First-principles data

crystal & symmetry & theory & remark & result \\
\hline
Fe$_{13}$Mn$_3$ & P4/mmm & DFT (r2SCAN) & doubtful: the cell isn't fully relaxed & unit-cell volume (Z = 1) 187.3 Å³ \\
Mg$_3$Zn$_3$As$_4$ & P$\bar{4}$2m & DFT (r2SCAN) & - & unit-cell volume 216.1 Å³; number of formula units Z 1 \\
RuNiCu & Fmm2 & PET-OMat-S (machine-learned potential) & - & unit-cell volume 150.4 Å³; number of formula units Z 4 \\
LaHf$_2$Zn & P4/mmm & DFT (PBEsol) & - & unit-cell volume 86.95 Å³; number of atoms in the cell 4; volume per atom 21.74 Å³ \\
Sc$_2$(SCN)$_4$S & C2/m & DFT (LDA) & - & unit-cell volume 555.3 Å³; number of atoms in the cell 30 \\
ZrO(C$_4$O$_4$) & Pm & r²SCAN+rVV10 & - & unit-cell volume (10 atoms) 146.0 Å³ \\
lithium scandium tetrafluoride & R$\bar{3}$m & rSCAN & - & unit-cell volume (hexagonal axes) 198.0 Å³; number of formula units Z 3; volume per atom 11.00 Å³ \\
Sn$_5$S$_2$SeTe$_2$ & I4mm & DFT (PBEsol) & - & unit-cell volume 556.8 Å³; number of atoms in the cell 20 \\